| compound | symmetry | theory | result |
|---|---|---|---|
| rock-salt magnesium telluride | - | PET-OMAD-S+D3(BJ) (machine-learned potential) | cell volume V 195.9 Å³; number of formula units Z 4 |
| LaHfP₂ | R3̄m, No. 166 | DFT-r2SCAN | conventional cell volume (hexagonal axes) 264.6 Å³; number of atoms in the cell 12 |
| RbSnI₃ (rubidium tin iodide) | P2₁3, No. 198 | r2SCAN+rVV10 | cell volume (Z = 4) 990.0 Å³; volume per atom 49.50 Å³ |
| Ga3SbO7 | R-3c | DFT-r2SCAN | volume of the unit cell (hexagonal axes) 733.9 Å³; number of formula units Z 6 |
| CrRu₂ | C2/m, No. 12 | DFT-r2SCAN | cell volume 160.3 Å³; number of atoms in the cell 12; volume per atom 13.36 Å³ |
| CsRbH2Br2Cl2 | C2 | DFT-PBEsol | volume of the conventional unit cell 478.7 Å³; number of formula units Z 2 |
| In₄(P₂S₆)₃ | P2₁/c, No. 14 | vdW-DF2 | volume of the unit cell (56 atoms) 1408 Å³; volume per atom 25.14 Å³ |
| C₁₂H₁₁Cl₃CoN₆ | P1̄, No. 2 | r2SCAN+D3(BJ) | cell volume (Z = 2) 769.6 Å³; volume per atom 11.66 Å³ |
| Mn₃Zn₂Tl | P4/mmm, No. 123 | PET-OMat-S (machine-learned potential) | unit-cell volume 95.01 Å³; number of formula units Z 1; volume per atom 15.83 Å³ |
| Cu₁₅AuZn₄ | P4/mmm, No. 123 | DFT-r2SCAN | cell volume V 243.0 Å³; number of atoms in the cell 20 |
| CeOsSi3 | I4mm | DFT-PBE | unit cell volume 177.3 Å³; number of formula units Z 2 |
| SrCa₂SbN | P4/mmm, No. 123 | DFT-r2SCAN | unit cell volume (Z = 1) 122.7 Å³ |
| LuScSi | I4/mmm, No. 139 | DFT-PBEsol | unit cell volume 252.5 Å³; number of formula units Z 4 |
| Mg₃ZnS₄ | Cmmm, No. 65 | PET-OMAD-S (machine-learned potential) | unit-cell volume 271.6 Å³; number of formula units Z 2; volume per atom 16.98 Å³ |
| ZnTa2O6 | P42/mnm | BEEF-vdW | unit cell volume (Z = 2) 214.6 Å³ |
| LaGdNiAu | Amm2, No. 38 | DFT-r2SCAN | volume of the conventional unit cell 191.8 Å³; number of atoms in the cell 8 |